La2SiO5(10-1) (P21/c) on top of Cs2HgO2(110) (I4/mmm) / r²SCAN+rVV10 / work of separation: 0.680 J/m² / shortest distance across: 2.31 Å / interface dipole: 1.58 eV
AgGa2AsSe2 [I-4m2, no. 119] / hybrid DFT (HSE06) / theoretical least direct gap: 0.92 eV / theoretical band gap with spin-orbit coupling: 0.85 eV
Mg3Sc2Ru [P4/mmm, no. 123], point defect Ca_Mg (next to 12 Mg), 1 in 27 / r²SCAN+rVV10 / density of states within about 0.4 eV of the Fermi level: 0.422 states/eV per atom
CoFeCrO4 [Imma] / hybrid DFT (HSE06) / electronic permittivity: 5.22 / refractive index: 2.29 / birefringence: 0.110 / reflectance below the gap: 0.153 / electronic polarisability: 10.2 Å³ per formula unit
W2Al3 [P4/m] / PET-MAD-S 1.6 (machine-learned potential) / lowest optical phonon at the zone centre (negative if imaginary): 90.35 cm⁻¹
nickelaustinite CaNi(AsO4)(OH), at 600 K / r²SCAN+U / lattice thermal conductivity within one 100 nm grain (a): 1.9 W/(m K) / lattice thermal conductivity within one 100 nm grain (b): 1.7 W/(m K) / lattice thermal conductivity within one 100 nm grain (c): 2.0 W/(m K)
Ba2In7Ge [P4mm, no. 99] / r²SCAN with the coupling to phonons / Sommerfeld coefficient γ in r2SCAN: 10.38 mJ/(mol K²)
LaSb3Te6 [P21/m, no. 11], point defect Pm_La, in the growth that favours it most / r²SCAN+rVV10 with HSE06 band edges / formation energy with Fermi level at valence band top (charge 0): -0.08 eV